formula & space group & method & remark & result \\
\hline
Li6LaAs3 & R-3m & r2SCAN & - & total magnetic moment per formula unit 0.00 μB \\
Rb2PdI5Br & P42_12 & r²SCAN+rVV10 & - & net moment per formula unit 0.00 μB \\
SrPbO2 & P2_1/m & rev-vdW-DF2 & - & magnetic moment 0.00 μB per formula unit \\
TiV2Ta3Ge3 & Amm2 & r2SCAN & another spin order may be lower & magnetic moment 3.21 μB per formula unit \\
NaLi2Ce3S6 & C2/m & AM05 & another spin order may be lower & net magnetic moment 3.00 μB per formula unit \\
AgGaTeSe & I212121 & r²SCAN+rVV10 & - & magnetic moment per formula unit 0.00 μB \\
Li3Pu3VS8 & R-3m & r2SCAN & - & total spin moment 16.00 μB/formula unit \\
CuP2MoSe6 & C2 & HSE06 & another spin order may be lower & total magnetic moment 3.0 μB/formula unit \\
CsCa8Ga9Ta2Si6TeO42 & P1 & r²SCANh & - & total magnetic moment 0.00 μB/formula unit \\
SrMnO2I & Cmcm & r²SCAN+U & - & magnetic moment 0.00 μB per formula unit \\
PuOsB4 & Cmmm & r2SCAN & not the ground state & net moment 4.79 μB/formula unit \\
MgFePt2 & P4/mmm & LDA & other calculations of this phase find no net moment & magnetic moment 3.40 μB per formula unit \\
InAl2AsTe3 & Pmm2 & PBE & - & total magnetic moment per formula unit 0.00 μB \\
Ba3Pa2PuN6 & C2/m & r2SCAN & - & net magnetic moment 0.00 μB per formula unit \\
Ta4Fe5Sb4 & P-43m & r2SCAN & - & total spin moment per formula unit 2.01 μB \\
NaUF6 & Fm-3m & r²SCAN+U & - & total spin moment per formula unit 1.00 μB \\